Computed values

With PBEsol, we obtain for MgCd3Mn4O8 (P3m1) (remark: not the ground state) a net magnetic moment of 19.65 μB per formula unit.

Calculations on Au₂(O₂)F₆ (I4₁/a) with r2SCAN+rVV10 (remark: the magnetic order is undecided) yield a total magnetization of 1.0 μB per formula unit.

With r²SCAN, we obtain for HfTi₂Sb (Cmcm) a net moment per formula unit of 0.00 μB.

Calculations on Rb2Li6Pd (Fm-3m) with r²SCAN yield a magnetic moment per formula unit of 0.35 μB.